Ga4Y4O11 (P1, #1)
functional: r²SCAN
magnetic moment: 0.00 μB per formula unit

WNb3SnLu3O16 (P2, #3)
functional: r²SCAN
net moment per formula unit: 0.00 μB

Al3Ir2Mn3 (P-6m2, #187)
functional: PBE
remark: another spin order may be lower
magnetic moment: 9.87 μB per formula unit

Al4GeSiTe2 (I-42m)
functional: HSE06+D3
total magnetic moment: 0.00 μB/formula unit

PdTl3F6 (I4/m, #87)
functional: r²SCAN
net moment per formula unit: 0.00 μB

ZrPbBaO4 (Cm, #8)
functional: HSE06
net magnetic moment: 0.00 μB per formula unit

rutile hafnia
functional: HSE06
total magnetic moment per formula unit: 0.00 Bohr magnetons

Ti2ZrO6 (P42/mnm, #136)
functional: PBE
magnetic moment: 0.00 μB/formula unit

AgCu4CoSn2 (Pmm2)
functional: PBEsol
remark: another spin order may be lower
net moment per formula unit: 0.54 μB

CsBSe3 (P21/c, #14)
functional: r²SCAN+rVV10
net magnetic moment: 0.00 μB/formula unit

SrH2Cl4 (Fddd, #70)
functional: r²SCAN+rVV10
total magnetic moment: 0.00 μB per formula unit

tin dioxide (Pbcn, #60)
functional: r²SCAN
magnetic moment per formula unit: 0.00 μB

VWSe4 (P-6m2, #187)
functional: HSE06
net moment: 1.00 μB/formula unit

BaBeGe2S6 (C2)
functional: r²SCANh
total magnetic moment per formula unit: 0.00 Bohr magnetons

PtNi7Co4H (P4/mmm, #123)
functional: r²SCAN
net magnetic moment: 12.38 μB per formula unit

Sr3MoN4 (C2/c)
functional: r²SCAN
total magnetic moment: 0.00 μB per formula unit

CrTiTe2 (P-3m1, #164)
functional: PBE
remark: doubtful; other calculations of this phase find no net moment
magnetic moment: 3.94 μB per formula unit

Mg3VO4 (I4132)
functional: r²SCAN+U
total magnetic moment: 0.00 μB per formula unit

aluminum thiophosphate (P-42c, #112)
functional: r²SCAN
magnetic moment: 0.00 μB/formula unit

Ag2HgGeS4 (I-42m)
functional: r²SCAN
M_tot: 0.00 μB per formula unit

CoCu2SiO5 (C2/m, #12)
functional: r²SCAN+U
net moment per formula unit: 0.00 μB

InFe3 (Fm-3m, #225)
functional: r²SCAN
remark: another spin order may be lower
magnetic moment: 8.10 μB/formula unit

Mn2GeSe4 (I-42m, #121)
functional: PBEsol+SOC
total magnetic moment: 0.00 μB/formula unit

VTaCuO6 (P1, #1)
functional: LDA+U
remark: not the ground state
total magnetic moment per formula unit: 1.00 μB